Calculated properties

r2SCAN meta-GGA predicts that CoFeV2 (space group P4/mmm) has a magnetic moment of 0.31 μB per atom.

r²SCAN+U gives NaNi(SO4)F·2H2O (space group P21/m) a magnetic moment of 0.00 μB per atom.

r²SCAN+U gives Mn2O24P6SnTi3 (space group R3) a magnetic moment of 0.00 μB per atom.

r²SCAN+rVV10 predicts that Ba2Sb2Sc (space group Ibam) has a magnetic moment of 0.00 μB per atom.

r2SCAN meta-GGA gives Sc2InP (space group P63/mmc) a magnetic moment of 0.00 μB per atom.

PBE0 predicts that BaC2Cs3F3O6Pb2Po (space group P3m1) has a magnetic moment of 0.00 μB per atom.

r²SCAN+rVV10 predicts that Cl6PdScTl (space group P312) has a magnetic moment of 0.00 μB per atom.

r2SCAN meta-GGA gives Fe2Si2Sr (space group Fddd) a magnetic moment of 0.00 μB per atom.

HSE06 hybrid DFT gives VBSbO (space group P4/nmm) a magnetic moment of 0.70 μB per atom.

r2SCAN meta-GGA predicts that TiPt2Se4Te2 (space group P-3m1) has a magnetic moment of 0.03 μB per atom.

In the lab, SmFeO3 (Pnma) shows a saturation moment per atom of 0.0082 μB (orthoferrite, in a saturating field, weak ferromagnetic moment of canted antiferromagnet). LAK gives orthoferrite SmFeO3 (space group Pnma) (remark: in its own antiferromagnetic order; 4f moments left out) a magnetic moment of 0.00 μB per atom.

r²SCAN+U predicts that Ba2CuO6U (space group I4/mmm) has a magnetic moment of 0.00 μB per atom.